First-principles data

Q: What does PET-OMat-S (machine-learned potential) give for Ir₃AuAlB₇ (No. 6)?
A: The volume of the unit cell is 128.3 Å³ and the number of formula units Z is 1.

Task: estimate the optPBE-vdW result for V4Fe3Co3Al2 (I4/mmm).
Answer: volume of the unit cell (24 atoms) 285.7 Å³

Task: estimate the DFT-PBEsol result for ScBi₂FeO₆ (No. 146) (remark: not the ground state).
Answer: volume of the unit cell (hexagonal axes, Z = 3) 387.7 Å³

Q: What does EAM (force field) give for TiCo₃Ni₅ (No. 44)?
A: The volume of the unit cell is 208.4 Å³ and the number of formula units Z is 2.

Q: What does PBE+U give for Sr₃CoNb₂O₉ (No. 5)?
A: The volume of the unit cell (Z = 2) is 400.8 Å³ and the volume per atom is 13.36 Å³.

Task: estimate the DFT-HSE06 result for ScTaP₂ (No. 123).
Answer: volume of the unit cell (Z = 1) 67.12 Å³ and volume per atom 16.78 Å³

Task: estimate the DFT-r2SCAN result for Be₁₀B₃C₂ (No. 139).
Answer: volume of the unit cell (Z = 2) 222.9 Å³ and volume per atom 7.430 Å³

Task: estimate the DFT-PBEsol result for CuGaCr₂Se₆ (No. 146).
Answer: volume of the unit cell (hexagonal axes, Z = 3) 578.3 Å³

Task: estimate the DFT-r2SCAN result for TlCuZn₇Be₇S₁₆ (No. 160).
Answer: volume of the unit cell (hexagonal axes) 1688 Å³ and number of formula units Z 3

Q: What does DFT-r2SCAN give for AgAuF₄ (No. 71)?
A: The volume of the unit cell (Z = 4) is 336.5 Å³.

Q: What does DFT-r2SCAN give for CaNiCu₂ (No. 166)?
A: The volume of the unit cell (hexagonal axes) is 208.8 Å³ and the number of formula units Z is 3.

Q: What does revPBE give for Pb3C2Ge (I-4m2)?
A: The volume of the unit cell (Z = 2) is 275.3 Å³.

Q: What does r2SCAN+rVV10 give for C8H12Br4 (P21/c)?
A: The volume of the unit cell is 563.0 Å³ and the number of formula units Z is 2.

Task: estimate the GFN1-xTB (tight binding) result for In3AlNAs3 (R3m).
Answer: volume of the unit cell (hexagonal axes) 552.1 Å³ and number of formula units Z 3

Q: What does MACE-MPA-0 (machine-learned potential) give for InAlO₃ (No. 12)?
A: The volume of the unit cell is 243.7 Å³ and the number of formula units Z is 4.

Task: estimate the DFT-r2SCAN result for Sr₄RhAg₂ (No. 12).
Answer: volume of the unit cell 471.5 Å³ and number of atoms in the cell 14